Computed values

crystal, symmetry, functional, remark, result
Sc2CoPdC (scandium cobalt palladium carbide), P4/mmm, r²SCAN, -, unit cell volume 74.65 Å³; number of formula units Z 1; volume per atom 14.93 Å³
SrCa3Sn2O8, Pm, vdW-DF3-opt1, -, volume of the conventional unit cell (14 atoms) 187.7 Å³
Hf3O2S2Sc, P3m1, r2SCAN+SOC, -, volume of the unit cell 113.1 Å³; number of atoms in the cell 8; volume per atom 14.14 Å³
MoWS4 (molybdenum tungsten sulfide), P-6m2, GFN1-xTB (tight binding), doubtful: it relaxed to a cell whose proportions differ from the given one's by over 8%, unit cell volume 103.8 Å³; number of atoms in the cell 6
ZnHg3Te4 (zinc mercury telluride), Amm2, HISS, -, cell volume V (16 atoms) 557.9 Å³; volume per atom 34.87 Å³
Ca3Ag2Zn intermetallic, P4/mmm, PBEsol, -, volume of the unit cell (6 atoms) 144.0 Å³
Ti2Ge, I4/mmm, r²SCAN, -, unit-cell volume (12 atoms) 193.9 Å³; volume per atom 16.16 Å³
Hf2SSe2Te, Pm, vdW-DF3-opt2, -, cell volume 154.4 Å³; number of atoms in the cell 6